Computed values

Calculations on NaBeInF4 (space group P21/m) with r2SCAN+rVV10 yield a computed bandgap of 3.35 eV.